First-principles data

Task: estimate the HSE06 result for CdZn4S2Te3 in R3m (+0.8% biaxial strain in the (10-10) plane).
Answer: perpendicular strain ε_⊥ along the (101̄0) normal -0.642 %